Formula	Symmetry	Functional	Result
SnAgSc$_2$	Fm-3m	r2SCAN	unscreened plasma energy of free electrons 2.88 eV; lowest plasmon 13.16 eV; plasmonic quality −ε1/ε2 at 633 nm 0.03; sunlight absorbed by an opaque piece 49 %; daylight through a 10 nm film 34 %; mean interband ε2 from 800 to 2500 nm 27
Hf3Pd4P3	Pnma	r2SCAN	unscreened plasma energy of free electrons 1.85 eV; least unscreened plasma energy over polarisations 1.61 eV; lowest plasmon 19.16 eV; sunlight absorbed by an opaque piece 49 %; daylight through a 10 nm film 21 %; width of hyperbolic range 0.00 eV